DFT results

Formula, Symmetry, Theory, Result
InMgRbSr, No. 216, r2SCAN meta-GGA, cell volume V (Z = 4) 620.5 Å³; volume per atom 38.78 Å³
VWGe4, Pmc21, r2SCAN meta-GGA, cell volume V (12 atoms) 184.9 Å³; volume per atom 15.41 Å³
Ca3Mo2O7, No. 9, r²SCAN+U, cell volume V (Z = 4) 610.1 Å³; volume per atom 12.71 Å³
cubic potassium calcium fluoride, -, DFT (PBEsol), cell volume V (Z = 1) 85.90 Å³; volume per atom 17.18 Å³
GeSnTe4, No. 82, PET-MAD-S 1.6+D3(BJ) (machine-learned potential), cell volume V 419.8 Å³; number of formula units Z 2
AlIn3N3Sb, No. 25, PET-MAD-S 1.6 (machine-learned potential), cell volume V (Z = 1) 143.1 Å³
InMgPt2, No. 139, optB88-vdW, cell volume V 135.3 Å³; number of formula units Z 2; volume per atom 16.91 Å³
Si3Sn, No. 115, PET-OMat-S (machine-learned potential), cell volume V 95.26 Å³; number of atoms in the cell 4; volume per atom 23.81 Å³